{"formula": "YGaPo2", "sg": "R-3m", "xc": "r2SCAN+rVV10", "volume [Å³/atom]": 33}
{"formula": "CrMoO3", "sg": "R-3", "case": "transition: Néel", "xc": "HSE06 fit to orders, Monte Carlo", "Néel temperature by the fit to orders in HSE06 [K]": 1000}
{"formula": "La4Ni2Zn3", "sg": "P2/m", "xc": "DFT-r2SCAN", "permittivity at 633 nm (ε1)": -4.7, "permittivity at 633 nm (ε2)": 20}
{"formula": "B-type pentoxide-type Ta2O5 (100) with a V (110) overlayer", "xc": "r2SCAN+rVV10", "spacing [Å]": 1.20}
{"formula": "HgInPSe", "sg": "R3m", "xc": "r2SCAN+rVV10", "net magnetic moment [μB/atom]": 0.0}
{"formula": "C8H10CdK2N2", "sg": "C2/c", "case": "mobile holes (h⁺)", "xc": "HSE06 with spin–orbit coupling", "Seebeck coefficient at 600 K (doping 1e+18 per cm³) [μV/K]": 711, "Seebeck coefficient at 600 K (doping 1e+19 per cm³) [μV/K]": 512, "Seebeck coefficient at 600 K (doping 1e+20 per cm³) [μV/K]": 313, "Seebeck coefficient at 600 K (doping 1e+21 per cm³) [μV/K]": 109}
{"formula": "CaHgP2O7", "sg": "P-1", "xc": "DFT-r2SCAN", "energy above hull [meV/atom]": 0.0, "cohesive energy [eV/atom]": 5.01, "density [g/cm³]": 5.08, "formation energy with spin-orbit coupling [eV/atom]": -2.350}
{"formula": "Pt6Cu5As(001) surface", "sg": "Immm", "case": "film thickness 17.6 Å", "xc": "DFT-r2SCAN", "mean distance to the nearest neighbour [Å]": 2.572, "distance between the film's outermost nuclei [Å]": 16.26, "shortest distance between two atoms [Å]": 2.498}
{"formula": "BaCa(CO3)2", "sg": "P321", "xc": "DFT-r2SCAN", "mean Bader basin volume (Ba) [Å³]": 23.4, "mean Bader basin volume (Ca) [Å³]": 12.1, "mean Bader basin volume (C) [Å³]": 3.0, "mean Bader basin volume (O) [Å³]": 15.3}
{"formula": "TiSn2", "sg": "Fddd", "xc": "DFT-r2SCAN", "states at the Fermi level per eV per atom of its element (Ti 3d)": 1.23, "states at the Fermi level per eV per atom of its element (Sn 5s)": 0.031, "states at the Fermi level per eV per atom of its element (Sn 5p)": 0.33}
{"formula": "chalcostibite CuSbS2", "xc": "DFT-PBEsol", "lowest optical phonon at the zone centre (negative if imaginary) [cm⁻¹]": 30.75}
{"formula": "VMnAl2", "sg": "P4/mmm", "xc": "SevenNet-0 (machine-learned potential)", "lowest optical phonon at the zone centre (negative if imaginary) [cm⁻¹]": 130.0}
{"formula": "Au2AgCu2In", "sg": "P3m1", "xc": "DFT-r2SCAN", "remark": "doubtful: it includes the strain energy of another functional's geometry", "formation energy [eV/atom]": 0.0}
{"formula": "Mg4Co2Zn3Cd3", "sg": "R-3m", "case": "SL with (m, n) = (1, 1)", "xc": "DFT-PBEsol", "density [g/cm³]": 6.127, "mean distance to the nearest neighbour [Å]": 2.670, "lattice constant a [Å]": 5.299, "lattice constant c [Å]": 25.02, "mean distance from Zn to its 6 nearest neighbours [Å]": 2.585, "mean distance from Cd to its 6 nearest neighbours [Å]": 2.673}
{"formula": "Sc2CoAl3", "sg": "P63/mmc", "xc": "r2SCAN with spin–orbit coupling", "magnetic anisotropy constant [MJ/m³]": 0.11, "magnetic anisotropy energy [meV per magnetic atom]": 0.068}
{"formula": "SrMgC4", "sg": "Cmmm", "xc": "HSE06+BSE", "binding energy of the lowest direct exciton [eV]": 0.589, "energy of the lowest bright exciton [eV]": 3.427, "refractive index at 589 nm with excitons": 1.999}
{"formula": "Cs2SnI2Br4", "sg": "I4/mmm", "xc": "r2SCAN+rVV10", "electron mass (in the ab plane) [m_e]": 0.38, "electron mass (along c) [m_e]": 0.26}
{"formula": "LuRh4B4", "sg": "P42/nmc", "xc": "DFT-r2SCAN", "shear modulus [GPa]": 99.5, "Young's modulus [GPa]": 263, "Poisson ratio": 0.32, "density [g/cm³]": 10.1, "hydrostatic bulk modulus [GPa]": 249, "universal anisotropy index": 0.47}
{"formula": "Ca3ZnGa2", "sg": "Cmmm", "xc": "DFT-r2SCAN", "field gradient Vzz (Zn) [×10²¹ V/m²]": -0.91, "field gradient's asymmetry (Zn)": 0.04, "quadrupole coupling size (Zn) [MHz]": 2.69, "highest NQR line (Zn) [MHz]": 0.808, "field gradient Vzz (Ga) [×10²¹ V/m²]": 0.85, "field gradient's asymmetry (Ga)": 0.23}
{"formula": "amorphous Ba0.9La0.1O1.05 on GaN", "xc": "dielectric-dependent PBE0", "remark": "a learned potential made the glass", "computed insulator gap [eV]": 3.866}
{"formula": "Al(IO3)3", "sg": "P63", "case": "at 300 K", "xc": "DFT-r2SCAN", "frequency below which heat is carried in 100 nm grains (50%) [cm-1]": 47, "frequency below which heat is carried in 100 nm grains (90%) [cm-1]": 135}
{"formula": "Ba2MgPt2Sn3", "sg": "Cm", "xc": "DFT-r2SCAN", "computed band gap [eV]": 0.0}
{"formula": "Cs3NaU2Se6", "sg": "C2/m", "xc": "r2SCAN+rVV10", "computed band gap [eV]": 0.0}
{"formula": "C15H12CdN4O4", "sg": "P-1", "xc": "r2SCAN+rVV10", "elastic constant (C11) [GPa]": 28.1, "elastic constant (C12) [GPa]": 12.5, "elastic constant (C13) [GPa]": 22.4, "elastic constant (C22) [GPa]": 35.1, "elastic constant (C23) [GPa]": 12.3, "elastic constant (C33) [GPa]": 60.7}
{"formula": "TaB2 (10-11) on top of monoclinic Ga2O3 (100)", "xc": "r2SCAN+rVV10 with HSE06 band edges", "remark": "this method failed a lab check: a barrier's change between two metals on one substrate", "electron barrier [eV]": 0.464, "hole barrier [eV]": 3.70}
{"formula": "Li2ZnSiS4", "sg": "I-42m", "xc": "r2SCAN+rVV10", "elongation of the equilibrium shape": 1, "flatness of the equilibrium shape": 1, "share of the equilibrium shape on its main form of face [%]": 38.8, "mean surface energy of the equilibrium shape [J/m²]": 0.71, "formation energy of a 5 nm particle [eV per atom]": -1.049, "sphericity of the equilibrium shape": 0.95}
{"formula": "PaCu2In", "sg": "Fm-3m", "xc": "DFT-PBEsol", "phonon-limited resistivity at 300 K along the best direction, with spin-orbit coupling [μΩ cm]": 19.45, "ratio of the highest to the lowest resistivity by direction, with spin-orbit coupling": 1.00, "phonon-limited resistivity at 77 K by Ziman's formula, with spin-orbit coupling [μΩ cm]": 3.98, "rise of the phonon-limited resistivity with temperature at 300 K, with spin-orbit coupling [% per K]": 0.345, "Drude lifetime of the electrons at 300 K, with spin-orbit coupling [fs]": 18.6, "plasma energy in PBEsol, with spin-orbit coupling [eV]": 3.68}
{"formula": "NiPdGa", "sg": "Cm", "xc": "DFT-r2SCAN", "electrons per atom (filled shells, Ga 4p)": 2.2, "band centre from the Fermi level (filled shells, Ga 4p) [eV]": -4.11}
{"formula": "Cu2RhSe4(001) surface", "sg": "P2/m", "case": "film thickness 11.4 Å", "xc": "DFT-PBEsol", "work function [eV]": 5.1}
{"formula": "C4H14Cl2CoN2O6", "sg": "P21/c", "xc": "DFT-r2SCAN", "formation energy [eV/atom]": -0.8}
{"formula": "EuGd2BeO5", "sg": "P21/c", "xc": "r2SCAN shifted to the HSE06 gap", "onset of direct absorption at 1 per μm [eV]": 2.80, "computed onset above band gap [eV]": 0.12, "onset of direct absorption at 10 per μm [eV]": 2.98, "direct absorption at 589 nm [per μm]": 0.00, "efficiency of an ideal solar cell 0.5 μm thick by direct absorption [%]": 6.9}
{"formula": "PtAsS", "sg": "Pca21", "xc": "DFT-r2SCAN", "interband ε2 (0.5 eV)": 63, "interband ε2 (0.75 eV)": 33, "interband ε2 (1 eV)": 12, "interband ε2 (1.25 eV)": 17, "interband ε2 (1.5 eV)": 12, "interband ε2 (2 eV)": 7.7}